Calculated properties

At the G0W0@r²SCAN level, HfWO5 [P-1] (start: r²SCAN) shows a minimum direct G0W0 band gap (r2SCAN starting point) of 4.92 eV and an Eg,dir − Eg (G0W0 on r2SCAN) of 0.16 eV.